Simulation summary

## hexagonal YCr₂As₃ (yttrium chromium arsenide) (space group #193)
r²SCAN+rVV10 results
unit-cell volume (12 atoms): 232.4 Å³

## VGa2 (space group P6222)
DFT (PBEsol) results
unit-cell volume (9 atoms): 131.3 Å³
volume per atom: 14.59 Å³

## triclinic Cd₃S₃Te₂Zn₂ (space group #1)
PET-OMAD-S (machine-learned potential) results
unit-cell volume: 256.1 Å³
number of atoms in the cell: 10

## Ga4InSb5 (space group Imm2)
DFT (LDA) results
unit-cell volume: 578.4 Å³
number of formula units Z: 2